First-principles data

Formula  Symmetry  System  Theory  ⟨d_NN⟩ [Å]  avg. NN distance at the Ga site (8 neighbors) [Å]
Ca₂Zn₄AlGa₃  #21  on the lattice of Ca2Zn4AlSn3  DFT-PBEsol  2.753  2.881